According to r2SCAN+U shifted to the HSE06 gap, KSrFeF$_6$ in No. 149 has a direct absorption onset at α = 1 μm⁻¹ of 5.52 eV, a calculated optical absorption onset relative to E$_g$ of 0.01 eV, a direct absorption onset at α = 10 μm⁻¹ of 6.11 eV, a linear absorption coefficient (direct transitions, 589 nm) of 0.00 per μm and an ideal solar cell efficiency for a 0.5 μm thick absorber with direct absorption only of 0.0 %.
According to r2SCAN+U shifted to the HSE06 gap, KFeF$_3$ in No. 65 has a direct absorption onset at α = 1 μm⁻¹ of 5.95 eV, a calculated optical absorption onset relative to E$_g$ of 2.11 eV, a direct absorption onset at α = 10 μm⁻¹ of 6.02 eV, a linear absorption coefficient (direct transitions, 589 nm) of 0.00 per μm and an ideal solar cell efficiency for a 0.5 μm thick absorber with direct absorption only of 0.0 %.
According to r2SCAN shifted to the HSE06 gap, MgZnGe2O6 in C2/c has a direct absorption onset at α = 1 μm⁻¹ of 4.64 eV, a calculated optical absorption onset relative to E$_g$ of 0.25 eV, a direct absorption onset at α = 10 μm⁻¹ of 5.57 eV, a linear absorption coefficient (direct transitions, 589 nm) of 0.00 per μm and an ideal solar cell efficiency for a 0.5 μm thick absorber with direct absorption only of 0.0 %.
At the r2SCAN+rVV10 shifted to the HSE06 gap level, Cs$_6$H$_3$Br$_2$Cl in No. 12 shows a direct absorption onset at α = 1 μm⁻¹ of 4.30 eV, a calculated optical absorption onset relative to E$_g$ of 0.20 eV, a direct absorption onset at α = 10 μm⁻¹ of 4.64 eV, a linear absorption coefficient (direct transitions, 589 nm) of 0.00 per μm and an ideal solar cell efficiency for a 0.5 μm thick absorber with direct absorption only of 0.0 %.
At the r2SCAN shifted to the HSE06 gap level, RbNaPtH$_6$ in No. 149 shows a direct absorption onset at α = 1 μm⁻¹ of 5.52 eV, a calculated optical absorption onset relative to E$_g$ of 0.50 eV, a direct absorption onset at α = 10 μm⁻¹ of 5.77 eV, a linear absorption coefficient (direct transitions, 589 nm) of 0.00 per μm and an ideal solar cell efficiency for a 0.5 μm thick absorber with direct absorption only of 0.0 %.
At the r2SCAN+rVV10 shifted to the HSE06 gap level, PbCd2Br6 in C2/m shows a direct absorption onset at α = 1 μm⁻¹ of 4.17 eV, a calculated optical absorption onset relative to E$_g$ of 0.54 eV, a direct absorption onset at α = 10 μm⁻¹ of 4.67 eV, a linear absorption coefficient (direct transitions, 589 nm) of 0.00 per μm and an ideal solar cell efficiency for a 0.5 μm thick absorber with direct absorption only of 0.0 %.
At the r2SCAN+rVV10 shifted to the HSE06 gap level, KCdSbCl$_6$ in No. 149 shows a direct absorption onset at α = 1 μm⁻¹ of 4.28 eV, a calculated optical absorption onset relative to E$_g$ of 0.00 eV, a direct absorption onset at α = 10 μm⁻¹ of 4.37 eV, a linear absorption coefficient (direct transitions, 589 nm) of 0.00 per μm and an ideal solar cell efficiency for a 0.5 μm thick absorber with direct absorption only of 0.0 %.
At the r2SCAN shifted to the HSE06 gap level, Rb$_2$AgMg$_2$F$_7$ in No. 139 shows a direct absorption onset at α = 1 μm⁻¹ of 6.21 eV, a calculated optical absorption onset relative to E$_g$ of 0.78 eV, a direct absorption onset at α = 10 μm⁻¹ of 7.66 eV, a linear absorption coefficient (direct transitions, 589 nm) of 0.00 per μm and an ideal solar cell efficiency for a 0.5 μm thick absorber with direct absorption only of 0.0 %.
According to r2SCAN+rVV10 shifted to the HSE06 gap, ordered Cs$_{0.2}$K$_{0.8}$I in No. 71 has a direct absorption onset at α = 1 μm⁻¹ of 4.96 eV, a calculated optical absorption onset relative to E$_g$ of 0.03 eV, a direct absorption onset at α = 10 μm⁻¹ of 5.66 eV, a linear absorption coefficient (direct transitions, 589 nm) of 0.00 per μm and an ideal solar cell efficiency for a 0.5 μm thick absorber with direct absorption only of 0.0 %.
According to r2SCAN+rVV10 shifted to the HSE06 gap, Zn(HF)2(AsF6)2 in P-1 has a direct absorption onset at α = 1 μm⁻¹ of 7.87 eV, a calculated optical absorption onset relative to E$_g$ of 0.38 eV, a direct absorption onset at α = 10 μm⁻¹ of 8.51 eV, a linear absorption coefficient (direct transitions, 589 nm) of 0.00 per μm and an ideal solar cell efficiency for a 0.5 μm thick absorber with direct absorption only of 0.0 %.
According to r2SCAN shifted to the HSE06 gap, K$_4$Eu$_2$UGe$_4$O$_{16}$ in No. 2 has a direct absorption onset at α = 1 μm⁻¹ of 3.88 eV, a calculated optical absorption onset relative to E$_g$ of 0.29 eV, a direct absorption onset at α = 10 μm⁻¹ of 6.55 eV, a linear absorption coefficient (direct transitions, 589 nm) of 0.00 per μm and an ideal solar cell efficiency for a 0.5 μm thick absorber with direct absorption only of 0.4 %.
At the r2SCAN shifted to the HSE06 gap level, LiNp4O12 in P-1 shows a direct absorption onset at α = 1 μm⁻¹ of 3.03 eV, a calculated optical absorption onset relative to E$_g$ of 0.28 eV, a direct absorption onset at α = 10 μm⁻¹ of 4.54 eV, a linear absorption coefficient (direct transitions, 589 nm) of 0.00 per μm and an ideal solar cell efficiency for a 0.5 μm thick absorber with direct absorption only of 3.5 %.
According to r2SCAN shifted to the HSE06 gap, Cs$_2$BeO$_2$ in No. 12 has a direct absorption onset at α = 1 μm⁻¹ of 4.26 eV, a calculated optical absorption onset relative to E$_g$ of 0.43 eV, a direct absorption onset at α = 10 μm⁻¹ of 5.08 eV, a linear absorption coefficient (direct transitions, 589 nm) of 0.00 per μm and an ideal solar cell efficiency for a 0.5 μm thick absorber with direct absorption only of 0.0 %.
At the r2SCAN shifted to the HSE06 gap level, LiVO$_2$(TeO$_3$) in No. 19 shows a direct absorption onset at α = 1 μm⁻¹ of 4.09 eV, a calculated optical absorption onset relative to E$_g$ of 0.07 eV, a direct absorption onset at α = 10 μm⁻¹ of 4.20 eV, a linear absorption coefficient (direct transitions, 589 nm) of 0.00 per μm and an ideal solar cell efficiency for a 0.5 μm thick absorber with direct absorption only of 0.0 %.
According to r2SCAN+U shifted to the HSE06 gap, AlUTiO$_6$ in No. 163 has a direct absorption onset at α = 1 μm⁻¹ of 4.49 eV, a calculated optical absorption onset relative to E$_g$ of 0.94 eV, a direct absorption onset at α = 10 μm⁻¹ of 4.87 eV, a linear absorption coefficient (direct transitions, 589 nm) of 0.00 per μm and an ideal solar cell efficiency for a 0.5 μm thick absorber with direct absorption only of 0.1 %.
At the r2SCAN+U shifted to the HSE06 gap level, Be$_2$FeF$_6$ in No. 15 shows a direct absorption onset at α = 1 μm⁻¹ of 4.58 eV, a calculated optical absorption onset relative to E$_g$ of 0.39 eV, a direct absorption onset at α = 10 μm⁻¹ of 8.65 eV, a linear absorption coefficient (direct transitions, 589 nm) of 0.00 per μm and an ideal solar cell efficiency for a 0.5 μm thick absorber with direct absorption only of 0.0 %.
According to r2SCAN+rVV10 shifted to the HSE06 gap, RbMg$_2$Cl$_5$ in No. 63 has a direct absorption onset at α = 1 μm⁻¹ of 6.44 eV, a calculated optical absorption onset relative to E$_g$ of 0.34 eV, a direct absorption onset at α = 10 μm⁻¹ of 7.32 eV, a linear absorption coefficient (direct transitions, 589 nm) of 0.00 per μm and an ideal solar cell efficiency for a 0.5 μm thick absorber with direct absorption only of 0.0 %.
At the r2SCAN+rVV10 shifted to the HSE06 gap level, SrErInBr$_6$ in No. 163 (remark: 4f levels left out) shows a direct absorption onset at α = 1 μm⁻¹ of 4.13 eV, a calculated optical absorption onset relative to E$_g$ of 0.24 eV, a direct absorption onset at α = 10 μm⁻¹ of 4.34 eV, a linear absorption coefficient (direct transitions, 589 nm) of 0.00 per μm and an ideal solar cell efficiency for a 0.5 μm thick absorber with direct absorption only of 0.0 %.
According to r2SCAN+rVV10 shifted to the HSE06 gap, Hg$_2$SnF$_6$ in No. 2 has a direct absorption onset at α = 1 μm⁻¹ of 3.84 eV, a calculated optical absorption onset relative to E$_g$ of 0.45 eV, a direct absorption onset at α = 10 μm⁻¹ of 3.96 eV, a linear absorption coefficient (direct transitions, 589 nm) of 0.00 per μm and an ideal solar cell efficiency for a 0.5 μm thick absorber with direct absorption only of 0.2 %.
At the r2SCAN+rVV10 shifted to the HSE06 gap level, C$_6$H$_8$Cu$_2$I$_2$N$_2$ in No. 2 shows a direct absorption onset at α = 1 μm⁻¹ of 3.03 eV, a calculated optical absorption onset relative to E$_g$ of 0.07 eV, a direct absorption onset at α = 10 μm⁻¹ of 4.06 eV, a linear absorption coefficient (direct transitions, 589 nm) of 0.00 per μm and an ideal solar cell efficiency for a 0.5 μm thick absorber with direct absorption only of 3.6 %.
According to r2SCAN+rVV10 shifted to the HSE06 gap, Rb2GeS3 in C2/m has a direct absorption onset at α = 1 μm⁻¹ of 3.78 eV, a calculated optical absorption onset relative to E$_g$ of 0.39 eV, a direct absorption onset at α = 10 μm⁻¹ of 4.38 eV, a linear absorption coefficient (direct transitions, 589 nm) of 0.00 per μm and an ideal solar cell efficiency for a 0.5 μm thick absorber with direct absorption only of 0.4 %.
At the r2SCAN+rVV10 shifted to the HSE06 gap level, C$_{12}$H$_{14}$O$_4$Zn in No. 9 shows a direct absorption onset at α = 1 μm⁻¹ of 6.41 eV, a calculated optical absorption onset relative to E$_g$ of 0.05 eV, a direct absorption onset at α = 10 μm⁻¹ of 6.94 eV, a linear absorption coefficient (direct transitions, 589 nm) of 0.00 per μm and an ideal solar cell efficiency for a 0.5 μm thick absorber with direct absorption only of 0.0 %.
At the r2SCAN+rVV10 shifted to the HSE06 gap level, C5H8O3 in C2/c shows a direct absorption onset at α = 1 μm⁻¹ of 8.18 eV, a calculated optical absorption onset relative to E$_g$ of 0.19 eV, a direct absorption onset at α = 10 μm⁻¹ of 8.31 eV, a linear absorption coefficient (direct transitions, 589 nm) of 0.00 per μm and an ideal solar cell efficiency for a 0.5 μm thick absorber with direct absorption only of 0.0 %.
At the r2SCAN+rVV10 shifted to the HSE06 gap level, C$_{13}$H$_8$AgF$_3$N$_4$O$_3$S$_2$ in No. 2 shows a direct absorption onset at α = 1 μm⁻¹ of 2.86 eV, a calculated optical absorption onset relative to E$_g$ of 0.02 eV, a direct absorption onset at α = 10 μm⁻¹ of 3.88 eV, a linear absorption coefficient (direct transitions, 589 nm) of 0.00 per μm and an ideal solar cell efficiency for a 0.5 μm thick absorber with direct absorption only of 3.6 %.